According to the Wannier-Mott model (on r2SCAN's masses and permittivity), β-gallium(III) selenide has a radius of the exciton by the Wannier-Mott model of 28.4 Å and a binding energy of the exciton by the Wannier-Mott model of 0.037 eV.